Calculated properties

Task: estimate the r2SCAN result for Al2RuFeO6 in C2/m.
Answer: conventional cell volume 242.8 Å³ and number of atoms in the cell 20

Task: estimate the r2SCAN result for V3C2 in P4/mbm, #127.
Answer: conventional cell volume 92.23 Å³ and number of formula units Z 2

Task: estimate the r2SCAN+rVV10 result for Cs3KAg2As2 in Pm.
Answer: unit cell volume (8 atoms) 273.3 Å³ and volume per atom 34.16 Å³

Task: estimate the optB88-vdW result for 1T-palladium ditelluride.
Answer: cell volume (3 atoms) 77.97 Å³

Task: estimate the PBEsol result for PdAuSn2 in P-3m1.
Answer: volume of the conventional unit cell 83.64 Å³ and number of formula units Z 1

Q: What does r2SCAN give for MgZrS2 in P63/mmc, #194?
A: The unit cell volume (Z = 2) is 141.2 Å³.

Q: What does r2SCAN give for KFeCrV2O8(OH) in P21/m, #11?
A: The unit cell volume is 382.5 Å³, the number of atoms in the cell is 30 and the volume per atom is 12.75 Å³.

Task: estimate the HSE06 result for Au5Al3 in P4/mmm, #123.
Answer: unit cell volume (Z = 1) 131.7 Å³

Q: What does PW91 give for Al3BN4 in P-43m?
A: The volume of the unit cell (Z = 1) is 75.16 Å³.

Q: What does BLYP give for CuInGa4Se8 in P-42m, #111?
A: The cell volume is 389.0 Å³, the number of formula units Z is 1 and the volume per atom is 27.78 Å³.

Q: What does PET-OMat-S (machine-learned potential) give for PtAu2 in Cmcm, #63?
A: The conventional cell volume (Z = 4) is 204.8 Å³.

Task: estimate the r2SCAN+D3(BJ) result for Cu2RhI6 in R-3.
Answer: conventional cell volume (hexagonal axes, 27 atoms) 793.7 Å³

Q: What does PBEsol give for cubic indium phosphide in F-43m, #216?
A: The cell volume V (Z = 4) is 203.1 Å³ and the volume per atom is 25.39 Å³.

Task: estimate the PBEsol result for GaN in P-6m2.
Answer: cell volume V (Z = 1) 20.23 Å³

Q: What does r2SCAN give for KGaGe2Se6 in P1?
A: The volume of the unit cell (Z = 1) is 281.2 Å³.

Task: estimate the r2SCAN+rVV10 result for antimony trisulfide in R-3m, #166.
Answer: unit cell volume (hexagonal axes, 15 atoms) 365.4 Å³

Task: estimate the revTPSS result for PbTaSe2 in P-6m2, #187.
Answer: cell volume 95.88 Å³, number of atoms in the cell 4 and volume per atom 23.97 Å³

Q: What does r2SCAN give for Zr3NiIr2GaAl2 in Amm2, #38?
A: The volume of the unit cell (18 atoms) is 301.7 Å³.

Task: estimate the HSE06+D3 result for BiAlO3 in R3m, #160.
Answer: unit cell volume (hexagonal axes, Z = 3) 161.8 Å³

Task: estimate the PBE result for rock salt zinc oxide.
Answer: unit cell volume 80.57 Å³, number of formula units Z 4 and volume per atom 10.07 Å³

Task: estimate the r2SCAN-L result for Hf2TiCN2 in I4/mmm, #139.
Answer: unit cell volume (Z = 2) 134.9 Å³

Task: estimate the r2SCAN+rVV10 result for Ba3Ge2Bi2 in Immm, #71.
Answer: volume of the unit cell 513.0 Å³ and number of atoms in the cell 14

Task: estimate the r2SCAN+rVV10 result for NbAsS2 in R-3m, #166.
Answer: volume of the conventional unit cell (hexagonal axes) 488.2 Å³ and number of formula units Z 6

Task: estimate the r2SCAN result for Ga3BN4 in Cm, #8.
Answer: unit-cell volume 159.6 Å³ and number of formula units Z 2

Task: estimate the vdW-DF2 result for α-quartz-type GaAsO4 in P3121.
Answer: volume of the unit cell 265.5 Å³ and number of atoms in the cell 18

Q: What does PBEsol give for CdAl in Fd-3m, #227?
A: The conventional cell volume (16 atoms) is 316.3 Å³.

Task: estimate the PBEsol result for MgPt in P4/mmm, #123.
Answer: cell volume 30.66 Å³ and number of formula units Z 1

Q: What does HSE06 give for EuZn in P4/mmm, #123?
A: The unit cell volume is 56.61 Å³ and the number of atoms in the cell is 2.

Q: What does BEEF-vdW give for ordered Ta0.75Nb1.25Mo in I4/mmm, #139?
A: The unit-cell volume (24 atoms) is 416.2 Å³.

Q: What does r2SCAN give for Mg4MnO5 in I4/m, #87?
A: The volume of the unit cell (Z = 2) is 193.0 Å³.

Q: What does HSE06 give for Cu2GeSTe2 in Imm2, #44?
A: The cell volume (12 atoms) is 287.7 Å³.

Task: estimate the LDA result for TlGa2 in I4/mmm, #139.
Answer: volume of the unit cell (Z = 2) 127.4 Å³